Simulation summary

We ran r2SCAN+rVV10 on SnIrS4 (space group P2/m, No. 10) and found that its energy above hull is 88 meV/atom, its cohesive energy is 4.33 eV/atom, its states at Fermi level is 0.57 per eV per atom, its unenhanced Sommerfeld coefficient is 8.04 mJ/(mol K²), its density is 5.97 g/cm³ and its formation energy with spin-orbit coupling is -0.439 eV/atom.